Computed values

| crystal | space group | theory | compression modulus [GPa] |
|---|---|---|---|
| TaFeRh6 | P4/mmm | SevenNet-l3i5 (machine-learned potential) | 231 |